DFT results

With DFT (r2SCAN), we obtain for monoclinic Zr4Nb2Ga3N3 (No. 15) a distance to the convex hull of 124 meV atom⁻¹, an atomisation energy per atom of 6.00 eV per atom, a total DOS at the Fermi energy of 0.44 per eV per atom, a bare Sommerfeld coefficient of 12.4 mJ/(mol K²) and a density of 7.24 g/cc.